| Compound | Symmetry | Case | Method | Result |
|---|---|---|---|---|
| cubic PtPdCr6N2 | Fm-3m, cubic | +4.5% shear deformation between [001] and [110] | PBEsol+DMFT | linear specific heat coefficient γ 75.87 mJ/(mol K²) |
| orthorhombic SnIn2Au4Sb | Fmmm, orthorhombic | - | DFT-r2SCAN | distance to the convex hull 50 meV/atom; E_coh 3.18 eV per atom; DOS at the Fermi level 0.37 per eV per atom; band value of the electronic specific heat coefficient 7.04 mJ/(mol K²); volumetric mass density 11.37 g/cm^3; ΔH_f (incl. SOC) -0.136 eV per atom |
| YPdSi3 | P2/m | - | DFT-r2SCAN | distance to the convex hull 42 meV/atom; E_coh 5.12 eV per atom; DOS at the Fermi level 0.21 per eV per atom; band value of the electronic specific heat coefficient 2.50 mJ/(mol K²); volumetric mass density 5.21 g/cm^3 |
| monoclinic Ta4SnCo2Se12 | C2/m, monoclinic | - | r²SCAN+rVV10 | distance to the convex hull 25 meV/atom; E_coh 4.89 eV per atom; DOS at the Fermi level 0.10 per eV per atom; band value of the electronic specific heat coefficient 4.4 mJ/(mol K²); volumetric mass density 7.46 g/cm^3; ΔH_f (incl. SOC) -0.716 eV per atom |
| orthorhombic CuScGe2 | Cmcm, orthorhombic | - | DFT-r2SCAN | distance to the convex hull 180 meV/atom; E_coh 4.27 eV per atom; DOS at the Fermi level 0.31 per eV per atom; band value of the electronic specific heat coefficient 2.88 mJ/(mol K²); volumetric mass density 6.20 g/cm^3 |
| orthorhombic GaSbS | Cmc2_1, orthorhombic | - | r²SCAN+rVV10 | distance to the convex hull 98 meV/atom; E_coh 3.39 eV per atom; DOS at the Fermi level 0.14 per eV per atom; band value of the electronic specific heat coefficient 0.99 mJ/(mol K²); volumetric mass density 4.87 g/cm^3; ΔH_f (incl. SOC) -0.417 eV per atom |
| orthorhombic Fe3CeB2 | Cmmm, orthorhombic | - | DFT-r2SCAN | distance to the convex hull 100 meV/atom; E_coh 5.24 eV per atom; DOS at the Fermi level 0.60 per eV per atom; band value of the electronic specific heat coefficient 8.46 mJ/(mol K²); volumetric mass density 7.90 g/cm^3 |
| orthorhombic GaIr4Ba2Ge4 | Cmcm, orthorhombic | - | DFT-r2SCAN | distance to the convex hull 5 meV/atom; E_coh 5.29 eV per atom; DOS at the Fermi level 0.32 per eV per atom; band value of the electronic specific heat coefficient 8.2 mJ/(mol K²); volumetric mass density 10.32 g/cm^3; ΔH_f (incl. SOC) -0.648 eV per atom |